Compound	Symmetry	Functional	Result
Mn2GaGe	I4mm	r2SCAN	percentage lattice strain Δa/a at 1% volume dilatation 0.35; percent c-axis strain at 1% volumetric strain 0.30
BaCu2O2	I41/amd	r2SCAN	percentage lattice strain Δa/a at 1% volume dilatation 0.47; percent c-axis strain at 1% volumetric strain 0.07
molybdenum borocarbide	Cmcm	r2SCAN	percentage lattice strain Δa/a at 1% volume dilatation 0.34; percent change in lattice parameter b per 1% change in volume 0.34; percent c-axis strain at 1% volumetric strain 0.32
Sr2MoO4	Immm	r²SCAN+U	percentage lattice strain Δa/a at 1% volume dilatation 0.28; percent change in lattice parameter b per 1% change in volume 0.40; percent c-axis strain at 1% volumetric strain 0.32
BiSbS3	Pnma	r²SCAN+rVV10	percentage lattice strain Δa/a at 1% volume dilatation 0.16; percent change in lattice parameter b per 1% change in volume 0.11; percent c-axis strain at 1% volumetric strain 0.73
CuCrSe2	R3m	r2SCAN	percentage lattice strain Δa/a at 1% volume dilatation 0.40; percent c-axis strain at 1% volumetric strain 0.21
Sr2Ti3O8	C2/m	r2SCAN	percentage lattice strain Δa/a at 1% volume dilatation 0.46; percent change in lattice parameter b per 1% change in volume 0.33; percent c-axis strain at 1% volumetric strain 0.23
La3CoAlS7	P63	r2SCAN	percentage lattice strain Δa/a at 1% volume dilatation 0.22; percent c-axis strain at 1% volumetric strain 0.55
6H-perovskite Ba3CaRu2O9	-	r2SCAN	percentage lattice strain Δa/a at 1% volume dilatation 0.31; percent c-axis strain at 1% volumetric strain 0.37
BaSc2(SeO3)4	P-1	r2SCAN	percentage lattice strain Δa/a at 1% volume dilatation 0.11; percent change in lattice parameter b per 1% change in volume 0.62; percent c-axis strain at 1% volumetric strain 0.21